First-principles data

amorphous (SiO2)0.662(Al2O3)0.25(ZrO2)0.088 by r2SCAN+rVV10 (remark: a learned potential made the glass; this method failed its lab check; its conductivities tend to be low) => vibrational thermal conductivity at 600 K in the Allen–Feldman model 1.12 W/mK
MnF3 (P21/c) by r2SCAN+U => local magnetic moment on Mn 3.30 Bohr magnetons; vs lab value: MnF3 (monoclinic, C2/c): ordered moment = 4 μB (for Mn, 4.2 K)